First-principles data

Within r2SCAN+rVV10, orthorhombic GeTaTe4 [No. 36] is found to have a magnitude of the Ta quadrupole coupling constant of 664 MHz and a highest Ta NQR frequency of 142 MHz. Within r2SCAN+U, monoclinic CaLiO5Pu [No. 15] is found to have a magnitude of the Ca quadrupole coupling constant of 6.52 MHz and a highest Ca NQR frequency of 1.38 MHz. Within r²SCAN, Ti2VGa [P4/mmm] is found to have a magnitude of the V quadrupole coupling constant of 4.09 MHz, a highest V NQR frequency of 0.877 MHz, an EFG V_zz (Ga) of -3.66 ×10²¹ V/m², a η of the EFG at Ga of 0.00, a magnitude of the Ga quadrupole coupling constant of 15.1 MHz and a highest Ga NQR frequency of 7.56 MHz. Within r²SCAN, trigonal In6MgNiSr2 [No. 164] is found to have a magnitude of the Mg quadrupole coupling constant of 2.40 MHz, a highest Mg NQR frequency of 0.719 MHz, an EFG V_zz (Ni) of 0.13 ×10²¹ V/m², a η of the EFG at Ni of 0.00, a magnitude of the Ni quadrupole coupling constant of 0.499 MHz and a highest Ni NQR frequency of 0.250 MHz. rhombohedral In8MgPd6 [No. 148] was studied in r²SCAN, where its magnitude of the Pd quadrupole coupling constant equals 31.7 MHz and its highest Pd NQR frequency equals 9.05 MHz. tetragonal ordered IrGa0.5Al0.5 [No. 123] was studied in r²SCAN, where its magnitude of the Al quadrupole coupling constant equals 0.835 MHz and its highest Al NQR frequency equals 0.251 MHz. Within r²SCAN, rhombohedral Nb2V3W [No. 166] is found to have a magnitude of the V quadrupole coupling constant of 1.32 MHz, a highest V NQR frequency of 0.270 MHz, an EFG V_zz (W) of 25.5 ×10²¹ V/m² and a η of the EFG at W of 0.00. Within r²SCAN, monoclinic CoCuHf4P2 [No. 6] is found to have a magnitude of the Cu quadrupole coupling constant of 19.1 MHz and a highest Cu NQR frequency of 10.9 MHz.